scandium tungsten silicide ScWSi (space group P-62m) by DFT (LDA) -> unit cell volume (9 atoms) 143.5 Å³
TeSe3O8 (space group Ama2) by rVV10 -> volume of the unit cell (Z = 4) 744.1 Å³, volume per atom 15.50 Å³
GaAl3BSb5 (space group R3m) by DFT-r2SCAN -> cell volume V (hexagonal axes) 813.9 Å³, number of formula units Z 3, volume per atom 27.13 Å³
delafossite CuRhO2 by DFT-r2SCAN -> conventional cell volume (hexagonal axes) 140.3 Å³, number of atoms in the cell 12